Computed values

At the MACE-MPA-0 (machine-learned potential) level, La2ZnSi [P2_1/m] shows a cell volume V (8 atoms) of 212.7 Å³.